Calculations on the HBO (031) surface (Pmmn) with r²SCAN+rVV10 (remark: perhaps lowered by a distortion) yield a surface energy per unit area of 0.15 J m-2.